First-principles data

CaCu2Al (P63/mmc), (10-10) surface, 3.6 Å film / r²SCAN / surface energy: 1.5 J/m2
La$_{2}$Ir$_{3}$CuGa$_{4}$ (P$\bar{4}$m2, No. 115), +2% equibiaxial strain in (110) / optPBE-vdW / near-Fermi-level density of states (DOS, window half-width ≈ 0.2 eV): 0.702 states/eV per atom
A15 W (100) on Co$_{2}$Si (100) / r2SCAN+rVV10 / interface separation energy: 5.77 J/m2 / minimum distance across the interface d$_{min}$: 2.35 Å / junction contact potential: 0.34 eV
sodium beryllium phosphate (I-4) / HSE / calculated smallest direct band-gap energy E$_{g}$,dir: 7.84 eV / bandgap calculated with spin–orbit coupling (SOC): 7.79 eV
MnAsS$_{4}$ (C2/m, No. 12), nanosheet, 2 ML / rVV10 / cleavage energy: 0.4 J/m2
Ba$_{2}$CuF$_{6}$ (I4/mmm, No. 139) / r²SCAN / electron effective mass m*: 5.70 m_0
Mg$_{2}$Co$_{3}$O$_{8}$(011) (P$\bar{1}$, No. 2), top layer O, then O and MgCo / r2SCAN+U / site-projected magnetic moment of the outermost Co atoms: 0.55 Bohr magnetons
chalcopyrite In$_{0.5}$Al$_{0.5}$As / r2SCAN+rVV10 / mean force-constant self-term for In: 136 N/m / mean force-constant self-term for Al: 158 N/m / mean force-constant self-term for As: 166 N/m
CaScZnGa (F$\bar{4}$3m, No. 216) / r²SCAN / imaginary dielectric function ε$_{2}$ (interband only) at 3 eV: 14 / imaginary dielectric function ε$_{2}$ (interband only) at 5 eV: 7.8
chalcopyrite LiInTe$_{2}$, at a temperature of 300 K / r2SCAN+rVV10 / 50% thermal conductivity accumulation frequency at 100 nm grain size: 31 cm⁻¹ / 90% thermal conductivity accumulation frequency at 100 nm grain size: 66 cm⁻¹
Ga$_{3}$O$_{3}$N (Pm, No. 6) / r²SCAN / average QTAIM atomic volume of Ga: 9.1 Å3 / average QTAIM atomic volume of O: 14.6 Å3 / average QTAIM atomic volume of N: 18.0 Å3
Sc$_{2}$Ti$_{2}$O$_{5}$S$_{2}$ (I4/mmm, No. 139) / r²SCAN / energy separation ΔE to the next valence band: 0.00 eV